DFT results

Q: What does r2SCAN + spin-orbit coupling give for Hf2Fe5B4 [No. 69]?
A: The spin magnetisation is 0.28 T.

Task: estimate the r2SCAN+D3(BJ) result for a two-dimensional crystal of VSn2Se6 [No. 12] (2 layers).
Answer: cleavage energy 0.33 J/m2

Q: What does r2SCAN shifted to the HSE06 gap give for PuClF [P-6m2]?
A: The calculated onset above band gap is 0.12 eV, the onset of direct absorption at 10 per μm is 1.22 eV and the efficiency of an ideal solar cell 0.5 μm thick by direct absorption is 29.5 %.

Task: estimate the r2SCAN + spin-orbit coupling result for YAgP2Se6 [No. 163].
Answer: valence spin splitting 0.00 meV, valence spin splitting coefficient α 0.00 eV Å, conduction spin splitting 0.00 meV and conduction spin splitting coefficient α 0.00 eV Å